First-principles data

crystal & symmetry & functional & result \\
\hline
CsOs2O6 & Fd-3m & PBE & unit cell volume 1075 Å³; number of atoms in the cell 72 \\
WC-type niobium nitride & - & r2SCAN & volume of the unit cell 21.72 Å³; number of formula units Z 1 \\
CdGeN2 & R-3m & PET-OMat-S (machine-learned potential) & unit cell volume (hexagonal axes, 12 atoms) 202.9 Å³ \\
Sr2CaRuO6 & P2_1/c, #14 & PBE & volume of the conventional unit cell 279.0 Å³; number of formula units Z 2; volume per atom 13.95 Å³ \\
Mn4AlZn3 & I4/mmm, #139 & r2SCAN & cell volume V (16 atoms) 220.8 Å³; volume per atom 13.80 Å³ \\
Hg4Mg3Se2Te5 & R3m, #160 & HSE06 & cell volume (hexagonal axes, 42 atoms) 1374 Å³; volume per atom 32.72 Å³ \\
Ti2Pt2InSb & I-42d, #122 & r2SCAN & unit-cell volume 475.7 Å³; number of formula units Z 4 \\
SrPbCu4O6 & C2/m & PBEsol & conventional cell volume (24 atoms) 318.9 Å³ \\
FeNbMo2Se8 & Pmm2 & r2SCAN+rVV10 & volume of the unit cell (Z = 1) 248.8 Å³; volume per atom 20.73 Å³ \\
Ta4WTi2C7 & Cm, #8 & r2SCAN & volume of the conventional unit cell (28 atoms) 301.9 Å³ \\
SrAgP & P6_3/mmc, #194 & r2SCAN & volume of the unit cell (6 atoms) 139.9 Å³ \\
CuSbS2O8 & Pm, #6 & PBE & unit cell volume 168.2 Å³; number of atoms in the cell 12; volume per atom 14.02 Å³ \\